Calculations on Rb<sub>2</sub>SbCl<sub>6</sub> in No. 123 with r2SCAN+D3 yield a volume of the unit cell of 513.7 Å³ and a number of atoms in the cell of 18.
With DFT-r2SCAN, we obtain for the calcium iron nickel silicide CaFeNiSi<sub>2</sub> in No. 119 a unit cell volume of 154.5 Å³ and a number of formula units Z of 2.
Calculations on intermetallic Zn<sub>5</sub>Ga<sub>3</sub>Al<sub>3</sub> in No. 5 with DFT-r2SCAN yield a unit cell volume of 365.2 Å³ and a number of formula units Z of 2.
Calculations on LaPbS<sub>2</sub>Cl in No. 11 with DFT-r2SCAN yield a volume of the conventional unit cell of 343.0 Å³ and a number of formula units Z of 2.
Calculations on alpha-cristobalite SiO<sub>2</sub> in No. 92 with DFT-r2SCAN yield a conventional cell volume (Z = 4) of 172.1 Å³.
With DFT-r2SCAN, we obtain for SrC<sub>3</sub>H in No. 164 a unit cell volume (Z = 2) of 129.6 Å³.
Calculations on Ga7Ge2 in C2/m with DFT-r2SCAN yield a volume of the unit cell (Z = 8) of 1488 Å³ and a volume per atom of 20.67 Å³.
With r2SCAN+D3(BJ), we obtain for Zr3Ti3Ge2As in P-62m a cell volume V (Z = 1) of 158.8 Å³.
Calculations on K2ClBr in P4/mmm with DFT-PBE yield a unit cell volume of 140.9 Å³, a number of formula units Z of 1 and a volume per atom of 35.23 Å³.
Calculations on zinc-blende BN with DFT-r2SCAN yield a unit cell volume (8 atoms) of 47.02 Å³.
With DFT-r2SCAN, we obtain for intermetallic Ca<sub>2</sub>NiPt<sub>2</sub> in No. 71 a cell volume of 199.1 Å³, a number of formula units Z of 2 and a volume per atom of 19.91 Å³.
Calculations on the yttrium beryllium silicide YBeSi in No. 109 with DFT-r2SCAN yield a unit cell volume (12 atoms) of 210.1 Å³ and a volume per atom of 17.51 Å³.